Computed values

With r2SCAN, we obtain for monoclinic BaZn11Al [C2/m] a reflectance (450 nm) of 78 %, a reflectance (550 nm) of 77 %, a reflectance (633 nm) of 75 % and a reflectance (650 nm) of 75 %. With r²SCAN+rVV10 with HSE06 band edges, we obtain for BaMoO4(001) [I41/a] grown on La2Si2O7(001) [P21/c] a valence offset (film less substrate) of -0.63 eV and a conduction offset (film less substrate) of -2.05 eV. Calculations on monoclinic Y4Fe4Ga [C2/m] with r2SCAN yield a volume of 20.8 Å³ per atom. Calculations on monoclinic ScZr5N6 [C2/m] with r2SCAN yield a states at the Fermi level of 0.28 per eV per atom. With r2SCAN, we obtain for Bi2SiO5 [C2/c] a r2SCAN gap without the coupling of 3.47 eV. Calculations on orthorhombic ScMgAg3 [Cmcm] with r2SCAN yield a width of hyperbolic range of 0.00 eV and a mean interband ε2 from 800 to 2500 nm of 36. With r2SCAN, we obtain for cubic HfTiRhIr [F-43m] a colour CIELAB (L*) of 66, a colour CIELAB (a*) of 5, a colour CIELAB (b*) of -6 and a colour CIELAB (C*) of 8. Calculations on trigonal HfNbVTe6 [P3m1] with rev-vdW-DF2 yield a density of 7.461 g/cm³, a mean distance to the nearest neighbour of 2.798 Å, a lattice constant a of 3.759 Å, a lattice constant c of 19.79 Å and a mean distance from the Nb site to its 6 nearest neighbours of 2.819 Å.